| Crystal | Space group | System | experimental value | Functional | Remark | Result |
|---|---|---|---|---|---|---|
| BaSbO2Cl | Cmcm | at 300 K | - | r2SCAN | - | median velocity of phonons carrying heat along the best-conducting direction 2.3 km s⁻¹; median lifetime of the phonons responsible for heat conduction along the easiest heat-flow direction 8.7 ps |
| Ba2CeCo2O6 | C2/m | - | - | HSE06 | - | magnitude of the largest Co magnetic moment within atomic spheres 2.40 μ_B; magnitude of the largest O magnetic moment within atomic spheres 0.11 μ_B |
| Nb2RuPdSn2 | I-42d | - | - | r2SCAN | - | ordinary index of refraction no (E ⊥ c) 4.896; nc 4.898 |
| SrPdZn | Pnma | - | - | r2SCAN | - | rms displacement of Zn along the a axis at 298 K 0.121 angstrom; rms vibrational amplitude of Zn in the b direction at 298 K 0.107 angstrom; root-mean-square displacement of zinc along the c axis at 298 K 0.111 angstrom |
| Ag3Sc3ZrS8 | R-3m | - | - | r2SCAN + spin-orbit coupling | - | intrinsic Seebeck coefficient along the a axis at 900 K 102 μV/K; undoped thermopower at 900 K with ∇T along c 732 μV/K |
| Cr2TiTe4 | C2/m | - | - | r2SCAN+rVV10 | - | bulk resistivity times mean free path along the axis where the product is largest 206 ×10⁻¹⁶ Ω m²; charge-current spin polarization Pj 100 % |
| CdHg3Te4 | I-42m | +2% biaxial strain in the (100) plane, other dimensions held | - | Stillinger-Weber (force field) | - | E_strain 7.558 meV per atom; ⟨σ∥⟩ (tension positive) 1.729 GPa |
| BaCaGa2Si2 | P63/mmc | - | - | r2SCAN | - | shear modulus G 44.2 GPa; tensile modulus 105 GPa; ν 0.19; ρ_calc 4.29 g cm⁻³; bulk modulus of elasticity 53.4 GPa; universal anisotropy index A^U 0.28 |
| corundum-type V2O3 | R-3c | (11-20) surface | V2O3 (R-3c): work function 4.9 eV (average for clean surface) | r2SCAN | - | electron work function 4.30 eV |
| C18H24CdN10O6 | P-1 | - | - | r2SCAN + spin-orbit coupling | - | VB spin splitting 0.00 meV; valence-band spin-splitting coefficient α 0.00 eV Å; spin-orbit-induced spin splitting in the conduction band 0.00 meV; spin-splitting parameter α of the conduction band 0.00 eV Å |
| K2VBr6 | C2/m | - | - | r2SCAN+U+rVV10 | - | ΔHf -1.36 eV atom⁻¹ |
| Hg2CdTe3 | Cc | Te vacancy, site 4a at 0.37 0.42 0.12 | - | HSE06 | further charges may be stable | (+1/+2) defect level above the top of the valence band 0.48 eV; (+1/+2) defect level below the bottom of the conduction band 0.00 eV; (0/+1) defect level above the top of the valence band 0.48 eV; donor ionization energy (0/+1) 0.00 eV |